Q: What does PBEsol give for a neutral Sb vacancy (site 2 of 2) in a sheet of Sb2S3 (30-atom cell)?
A: The thickness t measured between outermost atomic centres is 3.493 angstrom, the avg. 1NN radial relaxation around the defect (+ outward, − inward) is 0.154 angstrom and the greatest distance moved by any host atom is 0.809 angstrom.